First-principles data

Q: What does HSE06 give for ScCr5 [C2/m]?
A: The cell volume per atom is 12.5 A^3/atom.

Task: estimate the r2SCAN+rVV10 result for WSi2N4 on Bi2Se3 (remark: unreliable, as it has next to no gap).
Answer: binding energy E_b 16.09 meV/Å² and interface dipole energy -0.128 eV

Q: What does r2SCAN+rVV10 give for La6Bi2TeSe3 [C2/m]?
A: The Fermi-level density of states g(E_F) in the presence of SOC is 0.44 per eV per atom.

Q: What does r2SCAN+rVV10 give for Ta(110)/ZrO2-terminated BaZrO3(001) (remark: this method failed a lab check: a work of adhesion's change between two substrates)?
A: The interface separation energy is 1.84 J m⁻², the min(W_sep, 2γ_metal) is 1.84 J m⁻² and the equilibrium wetting angle θ_eq is 111 deg.

Task: estimate the r2SCAN result for NaFeTiS3 [P21/m].
Answer: energy separation to the next valence band of the same spin 0.00 eV

Task: estimate the r2SCAN+rVV10 result for La2SbTe [R-3m].
Answer: ε_2^inter(0.5 eV) 0.75, ε_2^inter(0.75 eV) 0.28, ε_2^inter(1 eV) 0.16, ε_2^inter(1.25 eV) 0.29, ε_2^inter(1.5 eV) 0.97 and ε_2^inter(2 eV) 5.0

Q: What does r2SCAN give for FeGa2Se4 [I-4]?
A: The energy above hull (E_hull) is 11 meV/atom, the cohesive energy E_c is 3.53 eV atom⁻¹ and the D_calc is 4.96 g/cm3.

Q: What does r2SCAN+SOC give for HfSn3S6Se2 [C2/m]?
A: The computed direct gap E_g,dir is 0.717 eV.

Task: estimate the r2SCAN+rVV10 result for La6Ir2SeS3 [C2/m].
Answer: occupation n_5d per La atom 2.0, lanthanum 5d band centre (filled states only, Fermi level at zero) -3.11 eV, occupation n_4f per La atom 0.2, lanthanum 4f band centre (filled states only, Fermi level at zero) -2.59 eV, occupation n_5d per Ir atom 8.0 and iridium 5d band centre (filled states only, Fermi level at zero) -2.67 eV

Task: estimate the r2SCAN + spin-orbit coupling result for mobile electrons in ordered AlAs0.5P0.5 [P-4m2].
Answer: Seebeck coefficient (1e+18 cm⁻³ doping, 300 K) -345 μV K⁻¹, Seebeck coefficient (1e+19 cm⁻³ doping, 300 K) -162 μV K⁻¹ and Seebeck coefficient (1e+20 cm⁻³ doping, 300 K) -56 μV K⁻¹

Task: estimate the MACE-MPA-0 (machine-learned potential) result for PtTe2 [Pa-3] (remark: doubtful: it includes the strain energy of another functional's geometry).
Answer: ΔE_f -0.29 eV atom⁻¹
As measured, PtTe2 (P-3m1) has a formation enthalpy of -14 kcal/mol (298 K).

Task: estimate the r2SCAN result for InGaAsSb [Pmm2] (-1.5% axial strain in the [100] direction).
Answer: lowest ω_opt(Γ) (< 0 if imaginary) 34.84 1/cm

Q: What does r2SCAN+rVV10 give for TlHg2Cl4 [P1]?
A: The occupation n_6s per Tl atom is 1.9, the DOS-weighted average of E − E_VBM over occupied Tl 6s states is -3.28 eV, the occupation n_6p per Tl atom is 0.8, the occupation n_5d per Hg atom is 9.9, the DOS-weighted average of E − E_VBM over occupied Hg 5d states is -5.70 eV and the occupation n_3p per Cl atom is 5.6.

Q: What does r2SCAN give for ordered SrGa1.5Al2.5 [Ibam]?
A: The unscreened Drude plasma energy is 3.76 eV, the minimum Drude plasma frequency over polarization directions is 2.24 eV, the energy of the lowest-lying plasmon is 13.00 eV, the solar absorptance of an opaque sample is 40 %, the daylight transmittance of a 10 nm film is 13 % and the hyperbolic window width is 0.03 eV.

Task: estimate the r2SCAN result for Al3AsSb2 [P63mc].
Answer: lattice parameter a 4.238 Å, c 20.98 Å, D_calc 4.063 g/cm3 and mean nearest-neighbour distance 2.567 Å

Task: estimate the r2SCAN+rVV10 result for Mg3InBi [P-1].
Answer: Fermi-level density of states g(E_F) in the presence of SOC 0.36 per eV per atom

Task: estimate the HSE06 + spin-orbit coupling result for an AlGaAs (Al fraction 0.0625)/In0.4375Al0.5Ga0.0625As0.3125P0.6875 heterostructure on GaAs(001).
Answer: barrier height for electrons going from the first layer to the second layer 0.191 eV, barrier height for holes going from the first layer to the second layer 0.501 eV, computed E_g(first layer) 1.37 eV and computed E_g(second layer) 2.06 eV

Task: estimate the Boltzmann equation in the hybrid HSE06 result for GaAl2P3 [Imm2] (temperature: 300, grain: 20).
Answer: direction-averaged lattice thermal conductivity κ_lat at 300 K from the HSE06 phonon BTE 46.22 W m-1 K-1, lowest directional lattice thermal conductivity at 300 K from the Boltzmann transport equation with HSE06 40.73 W m-1 K-1, max-to-min anisotropy ratio of the phonon thermal conductivity at 300 K from HSE06 BTE calculations 1.36, mode-averaged relative phonon linewidth ⟨Γ/ω⟩ (HSE06 + BTE, 300 K) 0.41 %, proportion of lattice thermal conductivity due to interband phonon tunnelling at 300 K (Boltzmann transport, HSE06) 0.21 % and average lattice thermal conductivity at 300 K for a grain size of 20 nm (HSE06) 6.65 W m-1 K-1

Task: estimate the N12 result for a neutral vacant zinc site in MgTi2Pd4Zn [R-3m] (32-atom host supercell).
Answer: DOS within ~0.4 eV of E_F 0.935 states/eV per atom

Q: What does r2SCAN+U shifted to the HSE06 gap give for Lu2NiMnO6 [P21/c]?
A: The direct absorption edge (α = 1 μm⁻¹) is 3.39 eV, the computed excess of the optical onset over the energy gap is 0.24 eV, the direct absorption edge (α = 10 μm⁻¹) is 3.44 eV, the α_direct at λ = 589 nm is 0.00 per μm and the theoretical maximum power conversion efficiency of a 0.5 μm thick solar cell from direct absorption is 1.6 %.

Task: estimate the r2SCAN+rVV10 result for Sc2SbTe [P63/mmc].
Answer: avg. on-site spring constant k of Sc 95 N/m, avg. on-site spring constant k of Sb 144 N/m and avg. on-site spring constant k of Te 102 N/m

Task: estimate the r2SCAN+rVV10 result for Sr2BiGaSe5 [Cmc21].
Answer: effective mass of electrons 0.25 m0

Q: What does r2SCAN give for SrGa2O4 [P21]?
A: The bulk modulus is 73 GPa.

Task: estimate the PBEsol result for CdZrZn2 [P4/mmm].
Answer: lowest ω_opt(Γ) (< 0 if imaginary) 90.35 1/cm

Task: estimate the r2SCAN+U result for Co2MnV3(PO4)6 [P1].
Answer: energy above hull (E_hull) 28 meV/atom and D_calc 3.47 g/cm3

Task: estimate the r2SCAN result for LaYCoAlO6 [Pc].
Answer: ΔE_f -3.08 eV atom⁻¹

Task: estimate the r2SCAN result for Sr3CaTa2O9 [P21/c].
Answer: ΔE_f -3.34 eV atom⁻¹

Q: What does r2SCAN give for SC16 GaAs [Pa-3] (at 600 K)?
A: The frequency at which the normalised accumulated lattice thermal conductivity for 100 nm crystallites reaches 50% is 60 1/cm and the frequency at which the normalised accumulated lattice thermal conductivity for 100 nm crystallites reaches 90% is 140 1/cm.

Q: What does r2SCAN give for AgFeSe2 [Ibam]?
A: The magnetic moment per atom is 0.00 Bohr magnetons per atom.

Q: What does r2SCAN give for Sc2Mn3Co [C2/m]?
A: The orbital-resolved DOS at E_F for Sc 3d (eV⁻¹ per Sc atom) is 0.71, the orbital-resolved DOS at E_F for Mn 3d (eV⁻¹ per Mn atom) is 0.63 and the orbital-resolved DOS at E_F for Co 3d (eV⁻¹ per Co atom) is 0.44.

Q: What does r2SCAN give for Sr5Pt2Au2 [Cmce]?
A: The Fermi-level density of states g(E_F) in the presence of SOC is 0.49 per eV per atom.

Task: estimate the r2SCAN result for KNaAl2O(AsO4)2 [Pnma] (at 300 K).
Answer: κ-weighted median phonon speed 2.0 km s⁻¹ and median phonon lifetime (heat-carrying modes) 0.70 ps